Simulation summary

With r²SCAN+rVV10, we obtain for Rb₂TeCl₄F₂ [No. 12] a calculated VBM–CBM gap of 3.01 eV.
With r2SCAN meta-GGA, we obtain for SrAg₂VS₄ [No. 23] a Bader volume averaged over Ag sites of 20.2 Å^3, a Bader volume averaged over Sr sites of 19.4 Å^3, a Bader volume averaged over V sites of 10.3 Å^3 and a Bader volume averaged over S sites of 26.8 Å^3.
Calculations on KGe₅Br₁₁ [No. 12] with r²SCAN+rVV10 yield a convex hull distance ΔE_hull of 82 meV/atom, a cohesive energy Ec of 2.86 eV per atom and a density of 3.92 g/cm^3.
With r2SCAN meta-GGA, we obtain for Al3PSb2 [P3m1] (at 4.5 GPa) a calculated lowest direct bandgap of 0.854 eV.
With r²SCAN+U+rVV10, we obtain for tungsten pentafluoride [No. 15] a principal component of the electric field gradient at the tungsten site of 44.2 ×10²¹ V/m² and an EFG asymmetry parameter η at the W site of 0.98.
Calculations on K2LiAlP2 [Ibam] with r2SCAN meta-GGA yield a vibrational contribution to the free energy at 50 K of 40 meV/atom, a vibrational contribution to the free energy at 100 K of 38 meV/atom, a vibrational contribution to the free energy at 200 K of 23 meV/atom, a vibrational contribution to the free energy at 298 K of -2 meV/atom, a vibrational contribution to the free energy at 600 K of -118 meV/atom and a vibrational contribution to the free energy at 1000 K of -332 meV/atom.
Calculations on YMg₄Pd₅ [No. 123] with r2SCAN meta-GGA yield an electron occupation of the 4d subshell per yttrium atom of 2.1, an occupied Y 4d band center relative to the Fermi level of -2.40 eV, an electron occupation of the 4d subshell per palladium atom of 9.6 and an occupied Pd 4d band center relative to the Fermi level of -3.16 eV.
With r2SCAN meta-GGA, we obtain for molybdenum diphosphide [No. 36] (sheared by +4.5% between the [001] and [010] axes) a mean distance to the closest neighbouring atom of 2.263 Å, a minimum first-shell coordination distance d_min of Mo of 2.470 Å and a first-shell Mo bond distance (max.) of 2.557 Å.
With r2SCAN meta-GGA, we obtain for SrIrPdGa₂ [No. 129] a shear modulus G of 34.2 GPa, a Young's modulus E of 91.8 GPa, a ν of 0.34, a density of 8.96 g/cm^3, a bulk modulus (K) of 98.3 GPa and a universal anisotropy index A^U of 0.15.
With r2SCAN meta-GGA, we obtain for AgFe₂S₃ [No. 14] a maximum integrated spin magnetization within an atomic sphere of 3.24 μ_B and an energy by which the best altermagnetic configuration is favored over the best non-altermagnetic one of -151 meV per magnetic atom.
With r2SCAN meta-GGA, we obtain for La₂MgAu₃Zn₄ [No. 115] a principal component of the electric field gradient at the lanthanum site of 7.13 ×10²¹ V/m², an EFG asymmetry parameter η at the La site of 0.33, an abs(CQ) for La of 35.5 MHz, a La NQR frequency ν_NQR (highest line) of 7.53 MHz, a principal component of the electric field gradient at the magnesium site of -1.02 ×10²¹ V/m² and an EFG asymmetry parameter η at the Mg site of 0.00.
With r2SCAN meta-GGA, we obtain for K₃Zn(NO₃)Cl₄ [No. 62] a u_rms(N) along a at 298 K of 0.141 Å, a b-axis RMS displacement of N at 298 K of 0.160 Å, a root-mean-square displacement of nitrogen along the c axis at 298 K of 0.145 Å, a u_rms(Cl) along a at 298 K of 0.202 Å, a b-axis RMS displacement of Cl at 298 K of 0.188 Å and a root-mean-square displacement of chlorine along the c axis at 298 K of 0.177 Å.
Calculations on manganese uranate [No. 74] with r²SCAN+U yield an electron effective mass m* of 10.00 m0.
Calculations on amorphous iron-cobalt-hafnium-boron (63 at.% Fe, 13 at.% Co, 10 at.% Hf and 14 at.% B) with r2SCAN meta-GGA (remark: a learned potential made the glass) yield a phonon heat capacity Cv(100 K) in the harmonic approximation of 0.199 J/g·K, a phonon heat capacity Cv(150 K) in the harmonic approximation of 0.271 J/g·K, a phonon heat capacity Cv(200 K) in the harmonic approximation of 0.312 J/g·K, a phonon heat capacity Cv(250 K) in the harmonic approximation of 0.337 J/g·K, a phonon heat capacity Cv(300 K) in the harmonic approximation of 0.353 J/g·K and a phonon heat capacity Cv(400 K) in the harmonic approximation of 0.370 J/g·K.
Calculations on La₄PdGe₃ [No. 25] with r2SCAN meta-GGA yield a logarithmic volume derivative of the magnetic moment of -1.16 and a bulk modulus (K) of 62.7 GPa.
Calculations on a film of DyH₂(111) on hexagonal Si₃N₄(0001) with r²SCAN+rVV10 (remark: this method failed a lab check: work of separation) yield an interface separation energy of 3.09 J/m2.
Calculations on Na₂LiTaS₄ [No. 111] (uniaxial [100] strain of -1%) with GGA-PBEsol yield a calculated lowest direct bandgap of 3.275 eV.
Calculations on Zn₃Fe₂Al₄O₁₂ [No. 12] with HSE06 hybrid DFT yield a largest absolute integrated magnetization in any Fe atomic sphere of 4.05 μ_B and a largest absolute integrated magnetization in any O atomic sphere of 0.19 μ_B.
Calculations on Ag₂Cr₂TiS₆ [No. 162] with r2SCAN meta-GGA yield a TN of 37 K, a T_MFA of 63 K, a Curie–Weiss temperature of 40 K, a magnon band width of 19 meV, a maximum spin-wave velocity of 1.9 km s⁻¹ and a minimum spin-wave velocity of 1.3 km s⁻¹.
With r2SCAN meta-GGA, we obtain for RhPd₄Pt₃ [No. 25] an intraband plasma frequency of 5.84 eV, a vF,rms of 3.84 ×10⁵ m/s, a product of resistivity and mean free path of 7.01 ×10⁻¹⁶ Ω m², a minimum plasma frequency of 4.95 eV, a highest plasma frequency ωp in any direction of 6.71 eV and an electrical resistivity times electron mean free path (ρ·λ) for transport along the best axis of 5.17 ×10⁻¹⁶ Ω m².
Calculations on melt-quenched amorphous Si₀.₅₈₁N₀.₄₁₉:H (26 at.% H, density 2.495 g/cm³) with r²SCAN+rVV10 (remark: a learned potential made the glass) yield a Cahill-Watson-Pohl minimum thermal conductivity at T = 300 K of 1.5 W/mK, a κ_min (Cahill-Pohl, high-T limit) of 2.0 W/mK, a longitudinal sound velocity vl of 8.37 km s⁻¹ and a transverse acoustic velocity of 4.79 km s⁻¹.
With r²SCAN+rVV10, we obtain for La₈As₃NTe₄ [No. 166] a real part of the dielectric function at 633 nm of 7.2 and an optical dielectric constant (imaginary part, 633 nm) of 2.4.
With r²SCAN+U, we obtain for Cu₂Mg₃O₅ [No. 12] a magnetic moment per atom of 0.00 μB/atom.
With r²SCAN+rVV10 shifted to the HSE06 gap, we obtain for RbK2In3Br6 [C2/m] a RI (long-wavelength limit) of 1.94, an electronic contribution to the dielectric constant of 3.76, an optical constant n at 589 nm of 2.02, a birefringence in the long-wavelength limit of 0.005, a birefringence at a wavelength of 589 nm of 0.008 and an Abbe coefficient of 15.
With r²SCAN+rVV10, we obtain for C₁₂H₈AgN₃O₃S [No. 2] a bulk-to-shear modulus ratio of 3.79, a longitudinal sound velocity of 3.27 km s⁻¹, a shear sound velocity of 1.45 km s⁻¹, a mean sound velocity vm of 1.63 km s⁻¹, a Debye temperature of 223 K and a minimum phonon thermal conductivity of 0.72 W/mK.
With r2SCAN meta-GGA, we obtain for Na₂GaAlO₄ [No. 82] a min. optical phonon freq. at Γ (imag. as negative) of 144.4 cm⁻¹.
Calculations on TlAgB2Br8 [R-3] with r²SCAN+rVV10 yield a hole effective mass mh* in the (001) plane of 2.8 m0 and a hole effective mass along the c axis of 13 m0.
Calculations on melt-quenched amorphous Si₀.₅₉₅N₀.₄₀₅:H (16 at.% H, density 2.310 g/cm³) with r²SCAN+rVV10 (remark: a learned potential made the glass) yield a Cahill-Watson-Pohl minimum thermal conductivity at T = 300 K of 1.3 W/mK, a κ_min (Cahill-Pohl, high-T limit) of 1.7 W/mK, a longitudinal sound velocity vl of 7.92 km s⁻¹ and a transverse acoustic velocity of 4.67 km s⁻¹.
Calculations on C₁₆H₂₀S₂ [No. 20] with r²SCAN+rVV10 shifted to the HSE06 gap yield a RI (long-wavelength limit) of 1.79, an electronic contribution to the dielectric constant of 3.19, an optical constant n at 589 nm of 1.82, a birefringence in the long-wavelength limit of 0.090, a birefringence at a wavelength of 589 nm of 0.099 and an Abbe coefficient of 25.
Calculations on TlAg₂F₆ [No. 14] with HSE06 hybrid DFT yield a calculated VBM–CBM gap of 0.00 eV.
With PET-MAD-S 1.6 (machine-learned potential), we obtain for tungsten digermanide [No. 139] (remark: without LO-TO splitting) a highest phonon wavenumber at q = 0 (without LO–TO splitting) of 264 cm⁻¹.
Calculations on LiTl₂MnI₆ [No. 2] with r²SCAN+U+rVV10 yield a magnitude of ms(Mn) with SOC of 4.40 μ_B and a total spin mag. moment incl. SO coupling of 4.17 μB per formula unit.